Simulation summary

CaF2(110) (Fm-3m) covered by CaNb2O6(100) (Pbcn) was studied in r2SCAN+rVV10, where its interface separation energy equals 1.21 J/m2, its shortest interatomic distance across the interface equals 2.19 Å and its dipole-induced potential shift at the interface equals -1.74 eV.
Within r2SCAN+rVV10, SrSi6N8(100) (Imm2) covered by Ca2Ge(100) (Pnma), coincidence cell 2 is found to have an interface separation energy of 1.98 J/m2, a shortest interatomic distance across the interface of 2.03 Å and a dipole-induced potential shift at the interface of -2.09 eV.
Within r2SCAN+rVV10, RuAl(111) (Pm-3m) covered by NdPt2(111) (Fd-3m) is found to have an interface separation energy of 3.94 J/m2, a shortest interatomic distance across the interface of 2.41 Å and a contact potential difference (CPD) of -0.96 eV.
AgInS2(110) (I-42d) covered by AlAs(110) (F-43m) was studied in r2SCAN+rVV10, where its interface separation work (W_sep) equals 1.61 J/m2, its shortest interatomic distance across the interface equals 2.27 Å and its dipole-induced energy shift at the interface equals -0.06 eV.
Within r2SCAN+rVV10, CdSe(10-10) (P6_3mc) covered by Bi2Se3(0001) (R-3m) is found to have an interface separation energy of 0.34 J/m2, a shortest interatomic distance across the interface of 2.95 Å and a dipole-induced potential shift at the interface of -0.51 eV.
Within r2SCAN+rVV10, RbLaO2(0001) (R-3m) covered by MgF2(110) (P4_2/mnm) is found to have an interface separation energy of 0.207 J/m2, a shortest interatomic distance across the interface of 2.84 Å and a dipole-induced potential shift at the interface of 0.643 eV.
Within r2SCAN+rVV10, P213 CoSi(110) on R-3m KTbS2(10-14) (remark: this method failed a lab check: work of separation) is found to have an interface separation energy of 0.802 J/m2.
Pnnm CaCl2(010) on I41/a SrAu2O4(100) was studied in r2SCAN+rVV10, where its interface separation energy equals 1.44 J/m2, its shortest interatomic distance across the interface equals 2.14 Å and its dipole-induced potential shift at the interface equals 0.868 eV.
AlTaO4(010) (Pbcn) covered by Mo3Ga(110) (Pm-3n) was studied in r2SCAN+rVV10 (remark: this method failed a lab check: work of separation), where its interface separation energy equals 1.83 J/m2.
HgIn(11-20) (R-3m) covered by Ir(110) (Fm-3m), coincidence cell 4 was studied in r2SCAN+rVV10, where its interface separation energy equals 3.49 J/m2, its shortest interatomic distance across the interface equals 2.67 Å and its contact potential difference (CPD) equals 0.911 eV.
R-3c LaCuO3(11-20) on Fm-3m TiC(100) was studied in r2SCAN+rVV10, where its interface separation energy equals 2.59 J/m2, its shortest interatomic distance across the interface equals 1.38 Å and its contact potential difference (CPD) equals 1.32 eV.
Within r2SCAN+rVV10, WC(10-10) (P-6m2) covered by Tl(10-10) (P6_3/mmc) is found to have an interface separation energy of 1.63 J/m2, a shortest interatomic distance across the interface of 2.37 Å and a contact potential difference (CPD) of -1.83 eV.
CuInS2(103) (I-42d) covered by ScAl3N4(010) (Cm) [wurtzite (11-20)] was studied in r2SCAN+rVV10, where its interface separation energy equals 1.16 J/m2, its shortest interatomic distance across the interface equals 1.80 Å and its dipole-induced potential shift at the interface equals -1.60 eV.
Within r2SCAN+rVV10, Au(111)/Nb2O5(111) (remark: this method failed a lab check: a work of adhesion's change between two substrates) is found to have a work of interfacial separation per unit area of 0.490 J/m2, a work of adhesion (capped at twice the metal surface energy) of 0.488 J/m2 and a contact angle θ of 127 deg.
Within r2SCAN+rVV10, HfC(100) (Fm-3m) covered by PaN(100) (Fm-3m) is found to have an interface separation energy of 2.42 J/m2, a shortest interatomic distance across the interface of 2.44 Å and a contact potential difference (CPD) of -1.27 eV.
NaI(110) (Fm-3m) covered by ZnS(110) (F-43m) was studied in r2SCAN+rVV10, where its interface separation energy equals 0.334 J/m2, its shortest interatomic distance across the interface equals 2.69 Å and its dipole-induced potential shift at the interface equals 1.11 eV.
Pd(111)/corundum-type Ga2O3(0001) was studied in r2SCAN+rVV10 (remark: this method failed a lab check: a work of adhesion's change between two substrates), where its work of interfacial separation per unit area equals 1.42 J/m2, its work of adhesion (capped at twice the metal surface energy) equals 1.42 J/m2 and its contact angle θ equals 104 deg.
PbS(100) (Fm-3m) covered by W5Si3(100) (I4/mcm) was studied in r2SCAN+rVV10 (remark: this method failed a lab check: work of separation), where its interface separation energy equals 1.68 J/m2.
Fm-3m Na2Se(111) on P63/mmc MoSe2(0001) was studied in r2SCAN+rVV10, where its interface separation energy equals 0.277 J/m2, its shortest interatomic distance across the interface equals 2.97 Å and its dipole-induced potential shift at the interface equals -0.532 eV.
Pnma Ni2Si(001) on Pnma PbBr2(100) was studied in r2SCAN+rVV10 (remark: this method failed a lab check: work of separation), where its interface separation energy equals 0.936 J/m2.
InF3(01-12) (R-3c) covered by CuSe2(010) (Pnnm) was studied in r2SCAN+rVV10 (remark: this method failed a lab check: work of separation), where its interface separation energy equals 0.508 J/m2.
MoO3(100) (Pnma) covered by ScPtSb(110) (F-43m) was studied in r2SCAN+rVV10, where its interface separation energy equals 1.41 J/m2, its shortest interatomic distance across the interface equals 1.98 Å and its dipole-induced potential shift at the interface equals -2.37 eV.
Bi2SiO5(100) (Cmc2_1) covered by ZnSe(110) (F-43m), coincidence cell 2 was studied in r2SCAN+rVV10, where its interface separation energy equals 0.682 J/m2, its shortest interatomic distance across the interface equals 1.93 Å and its dipole-induced potential shift at the interface equals 0.429 eV.
Within r2SCAN+rVV10, Ga7Te10(01-12) (R32) covered by Sr3SiO(100) (Pnma) is found to have an interface separation energy of 1.34 J/m2 and a shortest interatomic distance across the interface of 2.26 Å.